First-principles data

[DFT-HSE06] beta-Ga2O3 (C2/m), Si on Ga's site next to interstitial O: binding energy Eb for Fermi level at the host's own trapped hole's level (positive means attraction) = -1.04 eV, binding energy Eb for EF at midgap (positive means attraction) = 0.18 eV, binding energy Eb for EF at the CBM (positive means attraction) = 1.08 eV, binding energy Eb for neutral defects (positive means attraction) = 1.04 eV
[DFT-r2SCAN] Sr2RuPt3Ge4 (P-4m2): product of resistivity and electron mean free path along the least favourable axis = 41.0 ×10⁻¹⁶ Ω m²
[DFT (LDA)] Bi2Al3P3S3 (Pmm2) (remark: doubtful: it includes the strain energy of another functional's geometry): formation energy from the elements = -0.35 eV atom⁻¹
[r²SCAN+U+rVV10] LiFeBr4 (I-4): avg. spin mag. moment per Fe (own + induced) = 5 μB
[r²SCAN with HSE06 band edges] SrCuSeF (P4/nmm), N substitutional on Se (N(Se)), Δμ at the growth limit of lowest defect ΔHf: formation energy (charge -1, Fermi level at VBM) = 4.96 eV
[r²SCAN+rVV10] BaAg2SnTe4 (I222): number of 4d electrons per silver atom in filled states = 9.9, occupied Ag 4d band centre relative to EF = -4.50 eV, number of 5p electrons per barium atom in filled states = 6.0, occupied Ba 5p band centre relative to EF = -14.15 eV, number of 5s electrons per tin atom in filled states = 1.4, occupied Sn 5s band centre relative to EF = -8.81 eV
[DFT-r2SCAN] GeF3 (Fm-3m): volume = 16.3 Å³/atom
[r²SCAN+rVV10 with HSE06 band edges] Cd2ZnTe3 (Cc), Li substitutional on Cd (Li(Cd)), crystallographic site 4a located at 0, 0.08, 0: (-/0) charge transition level above the VBM = 0.05 eV, (-/0) charge transition level below the CBM = 1.71 eV
[r²SCAN+rVV10] Ce2BiN (P4/nmm): elastic constant C11 = 109 GPa, elastic constant C12 = 67.3 GPa, elastic constant C13 = 17.2 GPa, elastic constant C33 = 126 GPa, elastic constant C44 = 18.0 GPa, elastic constant C66 = 62.9 GPa
[DFT-PBEsol] NbNiPd (Pmmn): near-Fermi-level density of states (DOS, window half-width ≈ 0.4 eV) = 0.696 states/eV per atom
[r²SCAN+U] VO2 (C2/m), at 300 K: median mean free path (MFP) of heat-conducting phonons = 43 nm, median vg of heat-carrying phonons = 3.9 km s⁻¹, τ_median of heat-conducting phonons = 9.3 ps
[DFT-r2SCAN] β-NaFeO2-type MgSnN2 (120) surface: surface energy = 1.75 J/m^2
[DFT-r2SCAN] Ni9Ge2As (P4/mmm), Si substitutional on Ge (Si(Ge)), 1/8 substitution: energy of substitution = -0.73 eV
[r²SCAN+rVV10] Rb2CuBr2Cl2 (Cmce), T/K = 300: cubic anharmonic force as a percentage of the harmonic force at classical thermal displacements = 26, Γ_4ph as a percentage of Γ_total for heat-carrying phonons = 18, Wigner coherence term as a percentage of total κL = 15
[DFT-r2SCAN] SnRuSbO6 (P42nm), at 300 K: median mean free path (MFP) of heat-conducting phonons = 100 nm, median vg of heat-carrying phonons = 3.6 km s⁻¹, τ_median of heat-conducting phonons = 24 ps
[DFT-r2SCAN] PdGeIrO6 (P-31c): number of 4d electrons per palladium atom in filled states = 8.1, occupied Pd 4d band centre relative to EF = -3.66 eV, number of 4s electrons per germanium atom in filled states = 0.6, occupied Ge 4s band centre relative to EF = -8.57 eV, number of 4p electrons per germanium atom in filled states = 0.9, occupied Ge 4p band centre relative to EF = -6.31 eV
[DFT-r2SCAN] ZnAu2O4 (I41/a): volumetric mass density = 10.4 g/cc
[DFT-r2SCAN] ScHfPt2 (Cmcm): density of states at the Fermi level = 0.50 per eV per atom
[DFT-r2SCAN] Tutton salt K2Zn(SeO4)2·6H2O: bulk modulus B = 27 GPa
[r²SCAN+U] Mn3Cr3Nb2O16 (P1): dNN(Cr–O) = 1.81 Å, dNN(Mn–O) = 1.86 Å, dNN(Nb–O) = 1.87 Å
[DFT-r2SCAN] Sr2Pt8P (Amm2): volume-normalised absorption cross-section of a small spherical particle in water over 400–700 nm = 16 μm²/μm³, volume-normalised absorption cross-section of a small spherical particle in water over 700–1350 nm = 4.3 μm²/μm³
[r²SCAN+rVV10] ZnGeSe (P3m1): formation energy from the elements = -0.03 eV atom⁻¹
[r²SCAN+rVV10] CsBr (110) (Pm-3m) covered by Hf3Ge2 (110) (P4/mbm): shortest film–substrate distance = 2.75 Å, dipole-induced potential shift at the interface = 2.73 eV
[DFT-HSE06] Na3VF6 (P21/c): computed band gap = 3.72 eV